## Ba2SrZn2P4 (C2/m)
r2SCAN+rVV10 results
volume of the conventional unit cell: 440.1 Å³
number of formula units Z: 2

## rhombohedral Cs₄CaNi₃F₁₂ (R-3m)
PBE+U results
volume of the conventional unit cell (hexagonal axes, 60 atoms): 1048 Å³
volume per atom: 17.47 Å³

## orthorhombic BaPbTi₂O₆ (Amm2)
r²SCAN results
volume of the conventional unit cell (20 atoms): 255.4 Å³

## orthorhombic BaSrCu₂Cr₂As₄ (C222)
r²SCAN results
volume of the conventional unit cell: 426.8 Å³
number of formula units Z: 2

## rhombohedral MgAl₂SnO₆ (R3)
r²SCAN results
volume of the conventional unit cell (hexagonal axes): 291.3 Å³
number of atoms in the cell: 30

## Ba2CoNi3P8 (P-4m2)
SevenNet-l3i5 (machine-learned potential) results
volume of the conventional unit cell: 248.1 Å³
number of formula units Z: 1
volume per atom: 17.72 Å³

## cubic RuGe (Pm-3m)
DFT-LDA results
volume of the conventional unit cell (Z = 1): 26.77 Å³
volume per atom: 13.39 Å³

## orthorhombic chromium monoboride
PBE0 results
volume of the conventional unit cell (8 atoms): 66.72 Å³

## Cd2SeTe (P3m1)
MACE-MPA-0 (machine-learned potential) results
volume of the conventional unit cell: 134.0 Å³
number of atoms in the cell: 4
volume per atom: 33.50 Å³

## orthorhombic ordered SnS₀.₅Te₀.₅ (Pmn2₁)
SCAN+rVV10 results
volume of the conventional unit cell (8 atoms): 228.3 Å³

## rhombohedral Ca₂ScNbO₆ (R-3)
r²SCAN results
volume of the conventional unit cell (hexagonal axes, Z = 3): 370.9 Å³

## B11 TiAg (P4/nmm)
r²SCAN results
volume of the conventional unit cell: 68.57 Å³
number of formula units Z: 2
volume per atom: 17.14 Å³

## orthorhombic PdSnBi₂ (Cmmm)
PET-OMat-S (machine-learned potential) results
volume of the conventional unit cell: 224.5 Å³
number of formula units Z: 2

## CoPtNi4 (Cmmm)
HSE results
remark: doubtful: the cell isn't fully relaxed
volume of the conventional unit cell: 145.7 Å³
number of formula units Z: 2
volume per atom: 12.14 Å³

## triclinic Al₂IrO₅ (P-1)
r²SCAN results
volume of the conventional unit cell (Z = 2): 154.7 Å³
volume per atom: 9.670 Å³

## trigonal InAl₂Sb₂As (P3m1)
GGA-PBEsol results
volume of the conventional unit cell: 171.9 Å³
number of atoms in the cell: 6